TaTe2 (P-6m2)
functional: r2SCAN+rVV10
net magnetic moment μ: 0.25 μB/atom

Co2Ag2Ni (I4mm)
functional: PET-OMat-S (machine-learned potential)
remark: without LO-TO splitting
top zone-centre optical mode: 243 cm-1

Pb3CdSeTe3 (Amm2)
functional: HSE06 hybrid DFT
mass density: 7.420 g cm⁻³
mean nearest-neighbor separation: 2.911 Å
a-axis lattice constant: 4.551 Å
b: 12.29 Å
c-axis lattice parameter: 9.572 Å
avg. NN distance at the Cd site (4 neighbors): 2.894 Å

C2H6OS (P2_1/c, monoclinic)
functional: r2SCAN+rVV10
C 2p orbital occupancy per atom: 3.4
normalized first moment of the occupied C 2p projected density of states about the VBM: -5.13 eV
H 1s orbital occupancy per atom: 0.6
normalized first moment of the occupied H 1s projected density of states about the VBM: -5.33 eV
O 2p orbital occupancy per atom: 4.9
normalized first moment of the occupied O 2p projected density of states about the VBM: -2.72 eV